Computed values

compound	symmetry	theory	cell volume [Å³]	number of formula units Z
cubic GaRuGe	F4̄3m	r2SCAN+rVV10	198.2	4